First-principles data

When RuLaBa2S5O (I4mm) is calculated with DFT-r2SCAN (remark: not the ground state), the total magnetic moment is 2.94 μB/formula unit.